[r²SCAN+rVV10] C16H24Cl4CuN2 in C2: C44 = 7.8 GPa, C55 = 5.9 GPa, C66 = 4.2 GPa, C15 = -1.0 GPa, C25 = 2.4 GPa, C35 = 1.4 GPa
[r²SCAN+U] AlCr2VO6 in R3: C11 = 397 GPa, C12 = 153 GPa, C13 = 160 GPa, C33 = 385 GPa, C44 = 129 GPa, C14 = -4.0 GPa
[r²SCAN+U] BaNi3(CO3)4 in R32: C11 = 214 GPa, C12 = 115 GPa, C13 = 81.5 GPa, C33 = 122 GPa, C44 = 37.9 GPa, C14 = 17.6 GPa
[r²SCAN] SrAu3In3 in Pmmn: C44 = 17.0 GPa, C55 = 18.6 GPa, C66 = 36.4 GPa
[r²SCAN] Ni2CoSe4 in C2/m: C46 = -4.5 GPa
[r²SCAN] TiVW in Imma: C11 = 313 GPa, C12 = 153 GPa, C13 = 155 GPa, C22 = 233 GPa, C23 = 166 GPa, C33 = 252 GPa
[r²SCAN] Sr2PdAl7 in P-4m2: C11 = 103 GPa, C12 = 33.4 GPa, C13 = 49.2 GPa, C33 = 113 GPa, C44 = 30.3 GPa, C66 = 34.3 GPa
[r²SCAN+U] Cd(VO)2(PO4)2 in Fdd2: C44 = 70.9 GPa, C55 = 86.5 GPa, C66 = 80.3 GPa
[r²SCAN+U] Bi3Mn2Sb3O14 in R-3m: C11 = 277 GPa, C12 = 109 GPa, C13 = 120 GPa, C33 = 248 GPa, C44 = 85.4 GPa, C14 = 4.7 GPa
[r²SCAN+rVV10] Ba3Cu2Sb4 in C2/m: C11 = 67.1 GPa, C12 = 26.4 GPa, C13 = 19.3 GPa, C22 = 105 GPa, C23 = 34.6 GPa, C33 = 58.0 GPa
[r²SCAN] Ni2HfGa in P63/mmc: C11 = 295 GPa, C12 = 130 GPa, C13 = 110 GPa, C33 = 280 GPa, C44 = 67.8 GPa
[r²SCAN] MoCr2Si6 in C222: C44 = 157 GPa, C55 = 164 GPa, C66 = 180 GPa
[r²SCAN] Zr5Fe4Ag in P4/mmm: C11 = 212 GPa, C12 = 69.4 GPa, C13 = 81.1 GPa, C33 = 192 GPa, C44 = 30.5 GPa, C66 = 35.8 GPa
[r²SCAN] Ti3C2N in Immm: C11 = 560 GPa, C12 = 133 GPa, C13 = 135 GPa, C22 = 569 GPa, C23 = 132 GPa, C33 = 559 GPa
[r²SCAN] Au4In in C2/m: C46 = -0.1 GPa
[r²SCAN] Rh5AgZn6 in Immm: C44 = 103 GPa, C55 = 47.6 GPa, C66 = 102 GPa
[r²SCAN+rVV10] Bi2SnS4 in C2/m: C11 = 54.6 GPa, C12 = 32.9 GPa, C13 = 27.7 GPa, C22 = 88.0 GPa, C23 = 32.6 GPa, C33 = 72.1 GPa
[r²SCAN] EuAu2Ge2 in I4/mmm: C11 = 130 GPa, C12 = 35.2 GPa, C13 = 75.2 GPa, C33 = 134 GPa, C44 = 33.7 GPa, C66 = 10.9 GPa
[r²SCAN] Ca2Rh in C2/m: C46 = -7.3 GPa
[r²SCAN+U] CeB2O4Cl in P-1: C11 = 232 GPa, C12 = 62.2 GPa, C13 = 24.5 GPa, C22 = 188 GPa, C23 = 32.1 GPa, C33 = 110 GPa
[r²SCAN] Ti4Ni2In5 in P2/m: C44 = 66.0 GPa, C55 = 57.8 GPa, C66 = 72.7 GPa, C15 = -12.2 GPa, C25 = 2.2 GPa, C35 = 5.5 GPa
[r²SCAN+rVV10] C6H9GdO9 in P21: C46 = -3.3 GPa
[r²SCAN] TiNiAl in P-62m: C11 = 263 GPa, C12 = 89.3 GPa, C13 = 133 GPa, C33 = 180 GPa, C44 = 115 GPa
[r²SCAN] TiTa6Ru2 in C2/m: C46 = 1.3 GPa